Calculated properties

Calculations on the P3̄m1 CaMg₂Sb₂(0001)/Fm3̄m BaO(100) heterojunction with r2SCAN+rVV10 with HSE06 band edges yield an Ev(CaMg₂Sb₂) - Ev(BaO) of 2.75 eV and an Ec(CaMg₂Sb₂) - Ec(BaO) of 0.701 eV. Calculations on I-42d AgAlS2(101) on I4/mmm K2MgH4(001) with r2SCAN+rVV10 with HSE06 band edges yield an Ev(AgAlS₂) - Ev(K₂MgH₄) of -0.13 eV and an Ec(AgAlS₂) - Ec(K₂MgH₄) of -1.54 eV.